DFT results

compound & symmetry & functional & result \\
\hline
MgFeSnO4 & Imma, no. 74 & r²SCAN+U shifted to the HSE06 gap & calculated excess of the optical onset over the energy gap 1.52 eV; direct absorption edge (α = 10 μm⁻¹) 4.64 eV; direct absorption coefficient at 589 nm 0.47 per μm; ideal solar cell efficiency η (thickness L = 0.5 μm, direct absorption) 9.4 % \\
HfCrSi & Pnma, no. 62 & r2SCAN meta-GGA & bulk elastic modulus 134 GPa \\